Computed values

With r²SCAN, we obtain for BaIr₃Zn₂ [P6/mmm] an average on-site plus induced spin moment μs per Ir of 0.25 μ_B. Calculations on RbHgIrF₆ [P312] with r²SCAN yield a F 2p orbital occupancy per atom of 5.6 and a VBM-referenced center of mass of the occupied F 2p partial DOS of -5.02 eV. With r²SCAN+rVV10, we obtain for Rb₂MnNp₂S₆ [C2/m] a conduction-band effective mass of 28.00 m0. Calculations on the (112̄0) surface of InGa₃PAs₃ [R3m] (8.1-Å-thick slab) with AM05 (remark: doubtful: it includes the strain energy of another functional's geometry) yield an E_surf of 0.55 J m-2.